| Formula | Symmetry | Method | Distance between the nearest tungsten and oxygen atoms [Å] | Distance between the nearest dysprosium and oxygen atoms [Å] | Distance between the nearest dysprosium and chlorine atoms [Å] |
|---|---|---|---|---|---|
| DyWO4Cl | C2/m | r2SCAN | 1.76 | 2.28 | 2.71 |